Computed values

| Compound | Symmetry | Case | Functional | Remark | Result |
|---|---|---|---|---|---|
| cubic NiRu2Al intermetallic | F-43m, #216 | - | DFT-PBEsol | - | lowest optical phonon at the zone centre (negative if imaginary) 118.0 cm⁻¹ |
| tetragonal BaSbTe2 | P4/mmm, #123 | - | DFT-PBEsol | - | density 6.92 g/cm³; states at Fermi level 0.47 per eV per atom |
| kesterite-type Cu2ZnSnSe4 | - | neutral Cu on the Sn site (Cu_Sn), 32-atom cell, from the pure elements | AM05 | doubtful: it includes the strain energy of another functional's geometry | defect formation energy 1.50 eV |
| monoclinic vanadium oxide (V3O5) | Cc, #9 | element: V | PBEsol+U+V | - | mean U by linear response 6.38 eV; mean V to the ligands by linear response 1.21 eV; d share of the valence-band top by PBEsol+U+V 43 % |
| monoclinic Pb6S3Se2Te | C2/m, #12 | - | DFT-PBEsol | doubtful: the gap is so narrow that the bands may be inverted | mean electron mass 0.11 electron masses |
| HfZrTi4 | P6mm | - | DFT-r2SCAN | the magnetic order is undecided | largest atomic moment 0.70 μB; magnetisation 0.04 T; size of the spin polarisation at Fermi level 7 % |
| rhombohedral GaBAs2 | R3m, #160 | +3% uniaxial strain along [0001], other dimensions held | DFT-PBEsol | - | mean distance to the nearest neighbour 2.203 Å; shortest distance from B to its first shell of neighbours 2.100 Å; longest distance from B to its first shell of neighbours 2.234 Å |
| cubic Laves phase CaPd2 | - | - | DFT-PBEsol | - | density of states within about 0.2 eV of the Fermi level 0.570 states/eV per atom; Drude plasma energy (mean over directions) 4.070 eV; resistivity times mean free path, ρλ (mean over directions) 13.19 10⁻¹⁶ Ω m² |
| nickeline (NiAs) | P63/mmc, #194 | - | DFT-PBEsol | - | resistivity times mean free path, ρλ (in the basal plane) 8.456 10⁻¹⁶ Ω m²; resistivity times mean free path, ρλ (along c) 7.748 10⁻¹⁶ Ω m² |
| ScMg2Ga2Al5 | Cmmm | - | DFT-r2SCAN | - | share of sunlight that a flat surface absorbs 28 %; plasmonic quality −ε1/ε2 at 300 nm 1.90; reflectance at 300 nm 79 %; transmittance of daylight through a film 10 nm thick 9 %; contrast of the reflectance between polarisations at 300 nm 1 points; ratio of the second-greatest to the greatest of the three principal plasma energies 0.99 |
| Ti3O5F | P4/mmm | - | DFT-PBEsol | - | volume 10.4 Å³ per atom |
| Fe4Co5Ga | P63/mmc | - | DFT-r2SCAN | - | largest atomic moment 3.05 μB; magnetisation 1.98 T; size of the spin polarisation at Fermi level 100 %; lead of parallel spins over the best other order 48 meV per magnetic atom |